DFT results

| compound | space group | theory | result |
|---|---|---|---|
| Ca4N8Nb3Zr | R-3m | r2SCAN | quadrupole coupling size (Nb) 17.3 MHz; highest NQR line (Nb) 2.78 MHz |
| CoCsK2O2 | I4/mmm | r2SCAN | quadrupole coupling size (K) 6.13 MHz; highest NQR line (K) 3.07 MHz; field gradient Vzz (Co) 4.69 ×10²¹ V/m²; field gradient's asymmetry (Co) 0.00; quadrupole coupling size (Co) 47.6 MHz; highest NQR line (Co) 10.2 MHz |
| Ag3Cr2MnSe6 | C2/m | r2SCAN | quadrupole coupling size (Cr) 1.48 MHz; highest NQR line (Cr) 0.820 MHz |
| AlIn2LaPd4 | R-3m | r2SCAN | quadrupole coupling size (In) 124 MHz; highest NQR line (In) 20.6 MHz; field gradient Vzz (Al) -0.08 ×10²¹ V/m²; field gradient's asymmetry (Al) 0.00; quadrupole coupling size (Al) 0.282 MHz; highest NQR line (Al) 0.084 MHz |
| AgCdInS3 | Cm | r2SCAN+rVV10 | quadrupole coupling size (In) 126 MHz; highest NQR line (In) 20.9 MHz |
| RbK2CrCl6 | P21/c | r2SCAN+U+rVV10 | quadrupole coupling size (K) 1.84 MHz; highest NQR line (K) 1.03 MHz; field gradient Vzz (Cr) 0.81 ×10²¹ V/m²; field gradient's asymmetry (Cr) 0.42; quadrupole coupling size (Cr) 2.94 MHz; highest NQR line (Cr) 1.51 MHz |
| CsGdTe3Zn | Cmcm | r2SCAN+rVV10 | quadrupole coupling size (Gd) 160 MHz; highest NQR line (Gd) 80.6 MHz; field gradient Vzz (Zn) -2.84 ×10²¹ V/m²; field gradient's asymmetry (Zn) 0.47; quadrupole coupling size (Zn) 8.38 MHz; highest NQR line (Zn) 2.42 MHz |
| Ca2O6RuZr | P21/c | r2SCAN | quadrupole coupling size (Zr) 8.32 MHz; highest NQR line (Zr) 2.24 MHz; field gradient Vzz (Ru) 16.8 ×10²¹ V/m²; field gradient's asymmetry (Ru) 0.36; quadrupole coupling size (Ru) 187 MHz; highest NQR line (Ru) 54.7 MHz |
| Ba2Au6GaGe | Immm | r2SCAN | quadrupole coupling size (Ga) 16.1 MHz; highest NQR line (Ga) 8.24 MHz; field gradient Vzz (Ge) -2.57 ×10²¹ V/m²; quadrupole coupling size (Ge) 12.2 MHz; highest NQR line (Ge) 2.01 MHz |
| AuTiZn | P-62m | r2SCAN | quadrupole coupling size (Zn) 9.45 MHz; highest NQR line (Zn) 2.83 MHz |
| AsInO3 | Pnma | r2SCAN | quadrupole coupling size (As) 184 MHz; highest NQR line (As) 92.2 MHz |
| CrOF | P21/c | r2SCAN+U | quadrupole coupling size (O) 5.16 MHz; highest NQR line (O) 1.52 MHz; field gradient Vzz (F) -8.72 ×10²¹ V/m²; field gradient's asymmetry (F) 0.48 |
| BaCe2CoS5 | I4/mcm | r2SCAN | quadrupole coupling size (Co) 37.3 MHz; highest NQR line (Co) 8.00 MHz |
| CuLaS2 | Pnma | r2SCAN | quadrupole coupling size (Cu) 15.4 MHz; highest NQR line (Cu) 7.68 MHz |
| Cs2Cu2F7Rb | I4/mmm | r2SCAN+U | quadrupole coupling size (Rb) 1.05 MHz; highest NQR line (Rb) 0.527 MHz; field gradient Vzz (Cu) 28.6 ×10²¹ V/m²; field gradient's asymmetry (Cu) 0.00; quadrupole coupling size (Cu) 152 MHz; highest NQR line (Cu) 76.0 MHz |
| CoGeLu | Pnma | r2SCAN | quadrupole coupling size (Co) 60.2 MHz; highest NQR line (Co) 12.2 MHz; field gradient Vzz (Ge) -4.14 ×10²¹ V/m²; field gradient's asymmetry (Ge) 0.69; quadrupole coupling size (Ge) 19.6 MHz; highest NQR line (Ge) 3.14 MHz |
| LiS3SrY | C2/m | r2SCAN | quadrupole coupling size (Sr) 24.2 MHz; highest NQR line (Sr) 4.03 MHz; field gradient Vzz (Y) -1.01 ×10²¹ V/m²; field gradient's asymmetry (Y) 0.28 |
| GeAs2Te4 | R-3m | r2SCAN+rVV10 | quadrupole coupling size (As) 2.13 MHz; highest NQR line (As) 1.06 MHz |
| AmCrO4Sr | I4mm | r2SCAN+U | quadrupole coupling size (Cr) 13.2 MHz; highest NQR line (Cr) 6.65 MHz |
| BaF6Nb | R-3m | r2SCAN | quadrupole coupling size (Nb) 105 MHz; highest NQR line (Nb) 17.6 MHz; field gradient Vzz (F) 5.50 ×10²¹ V/m²; field gradient's asymmetry (F) 0.49 |
| CuNi2Pd3 | P4/mmm | r2SCAN | quadrupole coupling size (Cu) 3.45 MHz; highest NQR line (Cu) 1.72 MHz |
| As2Pd7Sb | I4/mmm | r2SCAN | quadrupole coupling size (As) 12.4 MHz; highest NQR line (As) 6.22 MHz |
| ScRuSn | P4/nmm | r2SCAN | quadrupole coupling size (Ru) 42.0 MHz; highest NQR line (Ru) 12.6 MHz; field gradient Vzz (Sn) -4.52 ×10²¹ V/m²; field gradient's asymmetry (Sn) 0.00 |
| Al2Co2Mn2NiPt | P-4m2 | r2SCAN | quadrupole coupling size (Ni) 0.912 MHz; highest NQR line (Ni) 0.456 MHz; field gradient Vzz (Al) 0.52 ×10²¹ V/m²; field gradient's asymmetry (Al) 0.61; quadrupole coupling size (Al) 1.84 MHz; highest NQR line (Al) 0.519 MHz |